| crystal | space group | system | method | remark | result |
|---|---|---|---|---|---|
| CaPtSi3 | I4mm | (001) surface, ending in half a plane of Ca over Si and, on the other side, ending in half a plane of Ca over Pt | r2SCAN | - | mean surface energy 1.40 J/m²; mean tensile surface stress averaged over directions 0.0 N/m |
| tetragonal Sr4Ca3Mg(001) surface | P4/mmm, tetragonal | outermost layer Sr, subsurface Ca, Sr, Ca, Sr and Mg and, on the other side, outermost layer Ca, subsurface Sr and Mg | r2SCAN | - | mean surface energy 0.43 J/m²; mean tensile surface stress averaged over directions 0.3 N/m |
| tetragonal MnV2O4(110) surface | I41/a, tetragonal | outermost layer a half layer of Mn, subsurface 2 O | r2SCAN+U | - | mean surface energy 1.46 J/m²; filled surface states above valence top 0.22 eV; empty surface states below conduction bottom 0.10 eV; mean tensile surface stress averaged over directions 0.7 N/m |
| Ca3Au4 | R-3 | (10-11) surface, ending in Au over Ca, Au and Ca and, on the other side, ending in Au over Ca | r2SCAN | - | mean surface energy 0.82 J/m²; mean tensile surface stress averaged over directions 0.7 N/m |
| TbV4Fe8 | I4/mmm | (100) surface, ending in half a plane of V over Fe and, on the other side, ending in half a plane of V over TbV2Fe2 | r2SCAN | - | mean surface energy 2.38 J/m²; mean tensile surface stress averaged over directions 0.1 N/m |
| La15GdO24 | C2 | (21-1) surface, ending in O over 2 O and, on the other side, ending in 3 O over 3 O and 6 O | r2SCAN | - | mean surface energy 0.76 J/m²; filled surface states above valence top 0.39 eV; empty surface states below conduction bottom 0.34 eV; mean tensile surface stress averaged over directions 0.5 N/m |
| tetragonal LaIr2SnP(001) surface | P4/nmm, tetragonal | outermost layer a half layer of La, subsurface Ir and, on the other side, outermost layer a half layer of La, subsurface Sn | r2SCAN | - | mean surface energy 1.44 J/m²; mean tensile surface stress averaged over directions 0.8 N/m |
| hexagonal La2RhAl3(10-11) surface | P63/mmc, hexagonal | outermost layer a half layer of La, subsurface Al and, on the other side, outermost layer a half layer of La, subsurface La and 2 Al | r2SCAN | - | mean surface energy 1.18 J/m²; mean tensile surface stress averaged over directions 1.5 N/m |
| orthorhombic Ba3InGaSn2(011) surface | Imm2, orthorhombic | outermost layer Ba, subsurface Sn and Ga and, on the other side, outermost layer Ba, subsurface Ba and Sn | r2SCAN | - | mean surface energy 0.72 J/m²; mean tensile surface stress averaged over directions 0.3 N/m |
| orthorhombic LaAl(110) surface | Cmcm, orthorhombic | outermost layer a half layer of La, subsurface La and, on the other side, outermost layer a half layer of La, subsurface Al | r2SCAN | - | mean surface energy 1.15 J/m²; mean tensile surface stress averaged over directions 0.9 N/m |
| tetragonal Zn3Al5(001) surface | P4/mmm, tetragonal | outermost layer Zn, subsurface Zn and Al and, on the other side, outermost layer Zn, subsurface Al | r2SCAN | - | mean surface energy 1.07 J/m²; mean tensile surface stress averaged over directions 1.9 N/m |
| CsNa2Si17 | Fd-3m | (110) surface, ending in 2 Si over Na and 3 Si and, on the other side, ending in 2 Si over 3 Si | r2SCAN | - | mean surface energy 0.93 J/m²; mean tensile surface stress averaged over directions -0.5 N/m |
| C14 TiZn2 | P63/mmc | (10-11) surface, ending in 2 Zn over Zn and, on the other side, ending in Ti over TiZn | r2SCAN | - | mean surface energy 1.83 J/m²; mean tensile surface stress averaged over directions 1.5 N/m |
| cubic Ca2BiO4(111) surface | Fd-3m, cubic | outermost layer 1.5 O (out of 4 O), subsurface Bi and, on the other side, outermost layer 2.5 O (out of 4 O), subsurface 3 Ca | r2SCAN | - | mean surface energy 0.88 J/m²; mean tensile surface stress averaged over directions -0.3 N/m |
| Fe3Co | Immm | (011) surface, ending in Fe over Fe and Co and, on the other side, ending in Fe over Co | r2SCAN | - | mean surface energy 2.74 J/m²; mean tensile surface stress averaged over directions 2.3 N/m |
| tetragonal Ag6CrSiO8(101) surface | I41/amd, tetragonal | outermost layer O (out of AgSiO2), subsurface Ag and, on the other side, outermost layer O, subsurface 2 Ag, 2 O, AgSiO (out of AgSiO2) and 2 Ag | r2SCAN | - | mean surface energy 0.53 J/m²; mean tensile surface stress averaged over directions 0.6 N/m |
| cubic Sr6GeO8(100) surface | Fm-3m, cubic | outermost layer O, subsurface Sr4O2 and, on the other side, outermost layer Sr2GeO4, subsurface O | r2SCAN | - | mean surface energy 0.45 J/m²; filled surface states above valence top 0.36 eV; mean tensile surface stress averaged over directions 1.1 N/m |
| cubic VWMo2(111) surface | Fm-3m, cubic | outermost layer Mo, subsurface W and, on the other side, outermost layer V, subsurface Mo | r2SCAN | - | mean surface energy 3.44 J/m²; mean tensile surface stress averaged over directions 1.2 N/m |
| A15 Ti3Ir(100) surface | - | outermost layer Ti2Ir, subsurface Ti and, on the other side, outermost layer Ti, subsurface Ti2Ir | r2SCAN | - | mean surface energy 2.28 J/m²; mean tensile surface stress averaged over directions 1.6 N/m |
| Y3AlC | Pm-3m | (210) surface, ending in Y2C over YAl and, on the other side, ending in YAl over Y2C | r2SCAN | - | mean surface energy 1.51 J/m²; mean tensile surface stress averaged over directions 0.9 N/m |
| monoclinic AuO(11-1) surface | C2/c, monoclinic | outermost layer O, subsurface 3 Au and, on the other side, outermost layer O, subsurface Au | r2SCAN | - | mean surface energy 0.77 J/m²; mean tensile surface stress averaged over directions 1.2 N/m |
| Ni2P | P-62m | (11-21) surface, ending in 2 P over 2 Ni and, on the other side, ending in NiP over Ni | r2SCAN | - | mean surface energy 1.06 J/m²; mean tensile surface stress averaged over directions 3.3 N/m |
| monoclinic Tl2Te3(001) surface | C2/c, monoclinic | outermost layer Te, subsurface Tl and, on the other side, outermost layer Te, subsurface Te and Tl | r2SCAN+rVV10 | - | mean surface energy 0.32 J/m²; mean tensile surface stress averaged over directions 0.3 N/m |
| orthorhombic ZrMnSi2(011) surface | Immm, orthorhombic | outermost layer Si, subsurface Mn and, on the other side, outermost layer Zr, subsurface Mn2Si4 | r2SCAN | - | mean surface energy 2.00 J/m²; mean tensile surface stress averaged over directions 0.8 N/m |
| orthorhombic Cu2GeSe3(101) surface | - | outermost layer 2 Cu, subsurface Ge and, on the other side, outermost layer 3 Se, subsurface Ge | r2SCAN | - | mean surface energy 0.33 J/m²; mean tensile surface stress averaged over directions 0.5 N/m |
| cubic Ca4Rh3H12(110) surface | Im-3m, cubic | outermost layer 2 H, subsurface Ca2Rh2H2 and, on the other side, outermost layer 2 H, subsurface Ca2RhH2 | r2SCAN | - | mean surface energy 0.89 J/m²; mean tensile surface stress averaged over directions 1.5 N/m |
| orthorhombic MnGeO4(110) surface | Cmmm, orthorhombic | outermost layer O, subsurface Ge and, on the other side, outermost layer O, subsurface Mn | r2SCAN+U | - | mean surface energy 1.32 J/m²; filled surface states above valence top 0.30 eV; mean tensile surface stress averaged over directions 1.8 N/m |
| Cu2InBSe4 | I-4 | (110) surface, ending in Se over CuB and, on the other side, ending in Se over CuIn | r2SCAN | - | mean surface energy 0.35 J/m²; mean tensile surface stress averaged over directions 0.6 N/m |
| orthorhombic BaHf2F11(001) surface | Ibam, orthorhombic | outermost layer a half layer of F, subsurface 2 F and Hf2F3 and, on the other side, outermost layer a half layer of F, subsurface Ba | r2SCAN | The work function lies outside the usual range, so it may be wrong | mean surface energy 0.27 J/m²; mean tensile surface stress averaged over directions 0.3 N/m |
| MoSi2-type Hf2Cu(001) surface | - | outermost layer Cu, subsurface Hf and, on the other side, outermost layer Hf, subsurface Hf | r2SCAN | - | mean surface energy 1.89 J/m²; mean tensile surface stress averaged over directions 1.1 N/m |
| h-Fe7C3(10-11) surface | - | outermost layer 3 Fe, subsurface Fe2C2 and, on the other side, outermost layer C, subsurface Fe | r2SCAN | - | mean surface energy 2.15 J/m²; mean tensile surface stress averaged over directions 1.5 N/m |
| cubic Y3InN(111) surface | Pm-3m, cubic | outermost layer N, subsurface Y3In and, on the other side, outermost layer Y3In, subsurface N | r2SCAN | - | mean surface energy 1.49 J/m²; mean tensile surface stress averaged over directions 0.2 N/m |